1. rhombohedral In4AlAs3Sb2 (R3m, No. 160), (0001) plane strained biaxially by -0.75%: r2SCAN density of states within about 0.2 eV of the Fermi energy 0.030 states/eV per atom, E_strained − E_unstrained 1.159 meV atom⁻¹, mean in-plane stress (negative in compression) -0.838 GPa